Simulation summary

DFT (r2SCAN) predicts that Mg₂Ca₁₃ in P-1 has a C45 of 1.3 GPa, a C46 of 2.7 GPa and a C56 of -0.8 GPa.
r2SCAN+rVV10 predicts that KLaSiS4 in P21/m has a C44 of 11.6 GPa, a C55 of 16.0 GPa, a C66 of 4.4 GPa, a C15 of -11.5 GPa, a C25 of 0.9 GPa and a C35 of 0.0 GPa.
DFT (r2SCAN) predicts that BaSr7 in Fm-3m has a C11 of 14.8 GPa, a C12 of 9.8 GPa and a C44 of 12.2 GPa.
r2SCAN+rVV10 gives C₈H₁₂CdN₁₀O₂ in Cc a C46 of 2.9 GPa.
DFT (r2SCAN) gives AgSO₄·H₂O in P-1 a C45 of 3.5 GPa, a C46 of -3.1 GPa and a C56 of 6.9 GPa.
DFT (r2SCAN) predicts that Sr4In3Si in Pmm2 has a C44 of 17.3 GPa, a C55 of 26.6 GPa and a C66 of 32.0 GPa.
DFT (r2SCAN) gives Pt₇Co₃ in C2/m a C44 of 126 GPa, a C55 of 73.1 GPa, a C66 of 130 GPa, a C15 of 13.9 GPa, a C25 of -2.2 GPa and a C35 of -15.3 GPa.
r2SCAN+rVV10 gives C₁₀H₁₀N₈ in P2₁/c a C11 of 18.9 GPa, a C12 of 12.7 GPa, a C13 of 13.0 GPa, a C22 of 25.9 GPa, a C23 of 13.9 GPa and a C33 of 41.7 GPa.
DFT (r2SCAN) predicts that BeZn₂MgO₄ in I-42m has a C11 of 211 GPa, a C12 of 131 GPa, a C13 of 138 GPa, a C33 of 191 GPa, a C44 of 96.3 GPa and a C66 of 83.5 GPa.
DFT (r2SCAN) gives Y3Ni19B10 in C2/m a C11 of 328 GPa, a C12 of 151 GPa, a C13 of 183 GPa, a C22 of 358 GPa, a C23 of 126 GPa and a C33 of 353 GPa.
DFT (r2SCAN) predicts that MoSi in Cmcm has a C11 of 323 GPa, a C12 of 143 GPa, a C13 of 150 GPa, a C22 of 548 GPa, a C23 of 110 GPa and a C33 of 377 GPa.
DFT (r2SCAN) predicts that Nb₂Ba₂TeO₁₀ in Pbca has a C11 of 176 GPa, a C12 of 50.5 GPa, a C13 of 57.7 GPa, a C22 of 115 GPa, a C23 of 49.7 GPa and a C33 of 145 GPa.
DFT (r2SCAN) predicts that NaBrO₄·H₂O in C2/c has a C44 of 8.1 GPa, a C55 of 10.1 GPa, a C66 of 9.6 GPa, a C15 of -1.9 GPa, a C25 of -4.3 GPa and a C35 of -1.8 GPa.
r2SCAN+U predicts that Cr₂P₄O₁₃ in P2₁/c has a C46 of 6.8 GPa.
r2SCAN+U predicts that V₃Y₂O₉ in P2₁ has a C44 of 116 GPa, a C55 of 92.2 GPa, a C66 of 83.4 GPa, a C15 of 0.6 GPa, a C25 of -0.4 GPa and a C35 of -3.2 GPa.
DFT (r2SCAN) gives GaIrTi in P-62m a C11 of 355 GPa, a C12 of 188 GPa, a C13 of 112 GPa, a C33 of 302 GPa and a C44 of 90.6 GPa.